Computed values

compound & symmetry & method & result \\
\hline
tetragonal ZrOS & P4/nmm & HSE06 & HSE06 minimum same-k energy spacing from the lowest conduction band to the next near the conduction band minimum (up to 5 eV) 0.94 eV; larger of the average electron and hole effective masses in HSE06 0.60 mₑ \\
Bi3SbO7 & P-1 & HSE06 & HSE06 minimum same-k energy spacing from the lowest conduction band to the next near the conduction band minimum (up to 5 eV) 0.19 eV \\